| formula | symmetry | case | functional | result |
|---|---|---|---|---|
| orthorhombic CoPd3Ni3 intermetallic | #44 | (010) slab, thickness t = 8.9 Å | PET-OMat-S (machine-learned potential) | E_surf 1.93 J/m2 |
| Cs3KRu2O8 | P-3m1 | - | HSE | calculated bandgap energy 2.67 eV |